DFT results

compound; space group; theory; result
trigonal Zr5Te6(10-11) on a cubic Au(110) substrate; -; r2SCAN+rVV10; "work of separation 1.57 J/m²; shortest distance across 2.74 Å; contact potential -0.977 eV"
Cs3Rb2LiSb2; R-3m; DFT (r2SCAN); "lowest optical phonon at the zone centre (negative if imaginary) 30.16 cm⁻¹; mean electronic relative permittivity 5.830; long-wavelength refractive index (mean over directions) 2.414"